First-principles data

body-centered cubic Na; MS2; cell volume (2 atoms) 76.75 Å³
Lu4FeMg3 (P4/mmm); GAM (remark: doubtful: it relaxed to a cell whose proportions differ from the given one's by over 8%); cell volume (Z = 1) 194.6 Å³
C15H9BrN2O (P-1); r²SCAN+rVV10; cell volume (56 atoms) 605.9 Å³
Ni2Zn14Si17P31 (P2); r2SCAN meta-GGA; cell volume (Z = 1) 1197 Å³; volume per atom 18.70 Å³
Zn2InHgAl2 (P4mm); PET-OMAD-S (machine-learned potential); cell volume (6 atoms) 111.7 Å³
KZnP (P-6m2); HSE06 hybrid DFT; cell volume (3 atoms) 74.41 Å³; volume per atom 24.80 Å³
HfNbO4 (P-4m2); DFT-LDA; cell volume (Z = 1) 61.53 Å³
Cd3ZnS4 (P-43m); PET-OMat-S (machine-learned potential); cell volume 196.3 Å³; number of formula units Z 1
KNaO (P4/nmm); HSE06 hybrid DFT; cell volume 98.34 Å³; number of atoms in the cell 6
wurtzite CdO; DFT-LDA; cell volume (4 atoms) 62.78 Å³
Cr3Ir (Pm-3n); optB88-vdW; cell volume 101.5 Å³; number of atoms in the cell 8
FeRu (Pm-3m); PET-OMat-S (machine-learned potential) (remark: not the ground state); cell volume (Z = 1) 25.92 Å³
Hf5C4As (Immm); MACE-MPA-0 (machine-learned potential); cell volume (Z = 2) 278.3 Å³; volume per atom 13.91 Å³
Sr2AuO4 (I4/mmm); r²SCAN+rVV10; cell volume 205.0 Å³; number of formula units Z 2
CdHg2STe2 (Imm2); Stillinger-Weber (force field); cell volume 367.0 Å³; number of formula units Z 2
Zr2MnSi4 (Cmcm); DFT (PBE); cell volume (28 atoms) 452.5 Å³
Na2CdThS4 (P2/m); r2SCAN meta-GGA; cell volume 185.4 Å³; number of formula units Z 1
Ti2Te5Se (Pm); rev-vdW-DF2; cell volume (8 atoms) 205.8 Å³
SnO2 (P3121); MACE-MPA-0 (machine-learned potential); cell volume (Z = 3) 174.2 Å³
TbV6Ge6 (P6/mmm); DFT (PBE); cell volume (Z = 1) 203.1 Å³; volume per atom 15.62 Å³
Mg2SeTe (I-42d); PET-OMat-S (machine-learned potential); cell volume (16 atoms) 488.3 Å³
rock-salt PbTe; DFT (PBE); cell volume 285.5 Å³; number of formula units Z 4
I4O10 (P-1); r²SCAN+D4; cell volume (14 atoms) 238.4 Å³; volume per atom 17.03 Å³
GeSi3O8 (C2); rigid-ion Morse (force field); cell volume 347.7 Å³; number of formula units Z 2; volume per atom 14.49 Å³
ordered Ga0.25In0.75As0.5P0.25Sb0.25 (Pm); r2SCAN meta-GGA; cell volume (8 atoms) 223.8 Å³; volume per atom 27.97 Å³
pyrite-type PbO2 (Pa-3); DFT (PBEsol); cell volume 155.4 Å³; number of formula units Z 4
ordered CaW0.5Mo0.5O4 (I-4); DFT (PBE); cell volume (24 atoms) 323.0 Å³
ScTiCoZn (P4mm); DFT (PBEsol); cell volume (Z = 1) 60.30 Å³; volume per atom 15.08 Å³
Mo3C2P (R32); PET-OMat-S (machine-learned potential); cell volume (hexagonal axes, Z = 3) 213.1 Å³
ScInGa2S6 (R3); DFT (PBEsol); cell volume (hexagonal axes) 588.8 Å³; number of atoms in the cell 30
HfAg8 (I4/mmm); r2SCAN meta-GGA; cell volume (Z = 2) 318.8 Å³
La2Ag6Zn3 (P-62m); r2SCAN meta-GGA; cell volume (11 atoms) 232.8 Å³